Computed values

We ran r²SCAN on La₂InSn intermetallic (space group Imma) and found that its n(La 5d) per atom summed over filled states is 2.2, its mean energy of the filled lanthanum 5d states measured from the Fermi level is -1.76 eV, its n(La 4f) per atom summed over filled states is 0.1, its mean energy of the filled lanthanum 4f states measured from the Fermi level is -1.12 eV, its n(In 5s) per atom summed over filled states is 1.2 and its mean energy of the filled indium 5s states measured from the Fermi level is -5.34 eV.
We ran r²SCAN on PdPt₂Zn₄ intermetallic (space group I4/mmm) and found that its EFG tensor eigenvalue V_zz for Pd is 9.93 ×10²¹ V/m², its electric field gradient asymmetry η at the palladium nucleus is 0.00, its modulus of the palladium nuclear quadrupole coupling e²Qq/h is 159 MHz, its frequency of the uppermost Pd NQR line is 47.6 MHz, its EFG tensor eigenvalue V_zz for Zn is 7.97 ×10²¹ V/m² and its electric field gradient asymmetry η at the zinc nucleus is 0.49.
When p-type conduction in C14 HfAl₂ is calculated with r²SCAN + SOC (remark: The undoped crystal's own electrons and holes change the coefficient by 10 μV/K or more up to 10²¹ per cm³ at 300 K, up to 10²¹ at 600 K and up to 10²¹ at 900 K, and the second set's often at heavier doping and lower temperature too. Those values, of which some even have their sign reversed, hang on the overlap, and on giving electrons and holes the same relaxation time. HSE06 gives these bands no gap), the Seebeck coefficient at 900 K and a carrier concentration of 1e+18 cm⁻³ is -8 μV/K, the Seebeck coefficient at 900 K and a carrier concentration of 1e+20 cm⁻³ is -5 μV/K and the Seebeck coefficient at 900 K and a carrier concentration of 1e+21 cm⁻³ is 20 μV/K.
We ran r²SCAN on K₂VS₂F (space group P3̄m1) and found that its Curie transition temperature is 81 K, its magnetic transition temperature (MFA) is 172 K, its paramagnetic Curie–Weiss temperature is 172 K and its magnon bandwidth is 67 meV.